At the PET-OMAD-S (machine-learned potential) level, rhombohedral ordered Ge$_{0.5}$Si$_{0.5}$C [R3m] (uniaxial [0001] strain of +0.5%) shows a V/N of 12 Å^3/atom.